Compound	Symmetry	System	Theory	Remark	Result	experiment
La2WO6	P31c	-	r²SCANh	-	static k value 36	-
Cs2UIBr5	I4mm	-	hybrid DFT (HSE06)	-	calculated minimum direct energy gap 3.06 eV	-
Ti5FeSb3	P6_3/mcm	-	r²SCAN + spin-orbit coupling	-	MAE per unit volume 0.21 MJ/m³; magnetic anisotropy ΔE 0.21 meV per magnetic atom; spin-only magnetisation 0.10 T	-
rutile hafnium dioxide	-	-1% biaxial strain in the (001) plane	HSEsol	-	calculated E_g (direct) 5.561 eV	unstrained HfO2 (phase not stated): smallest direct gap 5.9 eV
LaIrSn5	P4/mmm	-	DFT (r2SCAN)	-	5d-projected local density of states at the Fermi level per eV per lanthanum atom 0.46; 4f-projected local density of states at the Fermi level per eV per lanthanum atom 0.16; 5d-projected local density of states at the Fermi level per eV per iridium atom 0.55; 5s-projected local density of states at the Fermi level per eV per tin atom 0.093; 5p-projected local density of states at the Fermi level per eV per tin atom 0.35	-
amorphous SiO2/largely crystalline HfO2 with an oxide layer of 75% Pm and 25% Lu	-	-	r²SCAN with HSE06's opening	a learned potential made the glass; 4f levels left out	calculated slab band-gap energy 4.994 eV	-
SrLa3Mn3CrO12	R3	-	hybrid DFT (HSE06)	-	size of the largest magnetic moment inside any manganese atomic sphere 3.77 Bohr magnetons; size of the largest magnetic moment inside any chromium atomic sphere 2.38 Bohr magnetons	-
MoSi2-type Au2Al	I4/mmm	+0.5% biaxial strain in the (001) plane	DFT (r2SCAN)	-	DOS near E_F (about ±0.2 eV) 0.230 states/eV per atom; average band velocity magnitude at E_F 12.16 10⁵ m/s; strain energy E_s 0.393 meV/atom; direction-averaged in-plane stress σ_ip (positive for tension) 0.697 GPa	-